First-principles data

| crystal | symmetry | method | remark | result |
|---|---|---|---|---|
| ZnNiAl4O8 | R3m | r²SCAN+U | - | unit cell volume (hexagonal axes, Z = 3) 396.5 Å³; volume per atom 9.440 Å³ |
| AlOsO4 | I41md | r2SCAN | - | unit cell volume 237.6 Å³; number of atoms in the cell 24 |
| IrCoSi2 | P21 | PET-OMat-S (machine-learned potential) | - | unit cell volume (8 atoms) 98.54 Å³; volume per atom 12.32 Å³ |
| SrPt2Hg3 | P6/mmm | PBEsol | - | unit cell volume 132.0 Å³; number of atoms in the cell 6 |
| Mg3Zr | Cmmm | PBEsol | - | unit cell volume 174.8 Å³; number of atoms in the cell 8 |
| K3Au3Sb2 | R-3m | PBE | - | unit cell volume (hexagonal axes, 24 atoms) 753.2 Å³ |
| Ca3Mg2Al4Si4As2 | C2/m | r2SCAN | - | unit cell volume (Z = 2) 658.5 Å³ |
| K2SnF6 | Fm-3m | r2SCAN | - | unit cell volume 592.8 Å³; number of atoms in the cell 36 |
| YTeF | Cmcm | r2SCAN | - | unit cell volume (Z = 4) 298.3 Å³; volume per atom 24.86 Å³ |
| Rh6PbGeAs3 | P-6m2 | r2SCAN | - | unit cell volume 172.5 Å³; number of formula units Z 1; volume per atom 15.68 Å³ |
| Ag3Cu2PdSn2 | R3m | PBEsol | - | unit cell volume (hexagonal axes) 395.0 Å³; number of atoms in the cell 24 |
| Mo3SClF23 | P1 | optB86b-vdW | - | unit cell volume (28 atoms) 423.1 Å³ |
| M'-YTaO4 | P2/c | HSE06 | - | unit cell volume 147.1 Å³; number of formula units Z 2 |
| Mo2RuRh3Si2 | I4mm | r²SCAN+SOC | - | unit cell volume (Z = 2) 215.8 Å³; volume per atom 13.49 Å³ |
| nickel phosphorus triselenide | R3 | rev-vdW-DF2 | - | unit cell volume (hexagonal axes, 30 atoms) 627.3 Å³; volume per atom 20.91 Å³ |
| chalcopyrite BeSiN2 | I-42d | r2SCAN | - | unit cell volume 133.4 Å³; number of formula units Z 4; volume per atom 8.338 Å³ |
| 1T-vanadium dichloride | - | PET-OMat-S+D3(BJ) (machine-learned potential) | not the ground state | unit cell volume 62.54 Å³; number of atoms in the cell 3; volume per atom 20.85 Å³ |
| barium disulfide | C2/c | r²SCAN+rVV10 | - | unit cell volume 350.3 Å³; number of atoms in the cell 12 |
| Cu2CdSnTe3S | Cm | HSE06 | - | unit cell volume 448.2 Å³; number of atoms in the cell 16; volume per atom 28.01 Å³ |
| NbCoSi | Pnma | PBEsol | - | unit cell volume 156.4 Å³; number of formula units Z 4 |
| aluminium antimonide | F-43m | HSE06 | - | unit cell volume 235.3 Å³; number of formula units Z 4 |
| CaZnAsI | P-3m1 | rev-vdW-DF2 | - | unit cell volume (Z = 2) 218.1 Å³ |
| cobalt monotelluride | P63/mmc | optB86b-vdW | - | unit cell volume 69.00 Å³; number of formula units Z 2 |
| LaZnSi | I-4m2 | MACE-MPA-0 (machine-learned potential) | - | unit cell volume (Z = 4) 269.1 Å³; volume per atom 22.43 Å³ |
| FrK3F4 | Cmmm | PBEsol | - | unit cell volume (Z = 2) 340.0 Å³ |
| Ga6SbAs5 | Cm | PBEsol | - | unit cell volume 572.8 Å³; number of atoms in the cell 24 |
| TiTaNb5N7 | Cm | PBEsol | - | unit cell volume (Z = 2) 289.5 Å³ |
| Hf4AsN2S | P-6m2 | r2SCAN | - | unit cell volume 118.2 Å³; number of formula units Z 1 |
| HfZrO4 | R-3m | r2SCAN | - | unit cell volume (hexagonal axes) 194.6 Å³; number of atoms in the cell 18 |
| TeI2Br | C2/m | r²SCAN+D4 | - | unit cell volume (16 atoms) 694.4 Å³; volume per atom 43.40 Å³ |
| A15 V3Si | Pm-3n | r2SCAN | - | unit cell volume 102.3 Å³; number of formula units Z 2; volume per atom 12.79 Å³ |
| La2MgAl2S7 | P21 | r2SCAN | - | unit cell volume 586.8 Å³; number of atoms in the cell 24; volume per atom 24.45 Å³ |